Simulation summary

Q: What does DFT-r2SCAN give for ScIn5Al6O18 (Pmc21)?
A: The magnetic moment per formula unit is 0.00 μB.

Task: estimate the r²SCAN+rVV10 result for trigonal Cd<sub>4</sub>HgSe<sub>5</sub> (P3m1, #156).
Answer: total magnetic moment 0.00 μB/formula unit

Q: What does DFT-PBEsol give for Co4Ag (R-3m) (remark: another spin order may be lower)?
A: The total magnetic moment per formula unit is 6.64 μB.

Task: estimate the DFT-r2SCAN result for monoclinic BiSr<sub>2</sub>LiSe (P2<sub>1</sub>/m, #11).
Answer: magnetic moment 0.00 μB/formula unit